Simulation summary

According to DFT-r2SCAN, La7Co2Sn3 (Cmmm) has an E_f of -0.5 eV atom⁻¹. At the r2SCAN+rVV10 level, C20H18Cr (No. 14) shows an electron band mass of 50.00 mₑ.